crystal & space group & method & result \\
\hline
Sr$_2$Pd$_2$Bi & C2/c, monoclinic & r2SCAN+rVV10 & states at Fermi level with spin-orbit coupling 0.40 per eV per atom \\
Au3InGaSb & P21/m & r2SCAN & states at Fermi level with spin-orbit coupling 0.37 per eV per atom \\
Gd$_2$Ti$_2$O$_5$Te$_2$ & I4/mmm, tetragonal & r2SCAN+rVV10 & states at Fermi level with spin-orbit coupling 0.17 per eV per atom \\
Cr5Ta3N4 & P4mm & r2SCAN & states at Fermi level with spin-orbit coupling 0.27 per eV per atom; cohesive energy with spin-orbit coupling 5.68 eV/atom \\
ThGeTe & I4/mmm, tetragonal & r2SCAN+rVV10 & states at Fermi level with spin-orbit coupling 0.20 per eV per atom \\
Rb$_3$PaPu$_2$Te$_6$ & C2/m, monoclinic & r2SCAN+rVV10 & states at Fermi level with spin-orbit coupling 0.84 per eV per atom \\
SrGaTeO$_6$ & P$\bar{3}$1c, trigonal & r2SCAN & states at Fermi level with spin-orbit coupling 0.86 per eV per atom \\
Ce$_6$Am$_4$O$_{19}$ & Cm, monoclinic & r2SCAN & states at Fermi level with spin-orbit coupling 0.34 per eV per atom \\
BaIr2Sn2 & I4/mmm & r2SCAN & states at Fermi level with spin-orbit coupling 0.27 per eV per atom \\
Pt$_2$AgZn$_6$ & C2/m, monoclinic & r2SCAN & states at Fermi level with spin-orbit coupling 0.29 per eV per atom \\
AgGa2Sn & C2/c & r2SCAN & states at Fermi level with spin-orbit coupling 0.34 per eV per atom \\
Ta2Mo3 & I4/mmm & r2SCAN & states at Fermi level with spin-orbit coupling 0.55 per eV per atom \\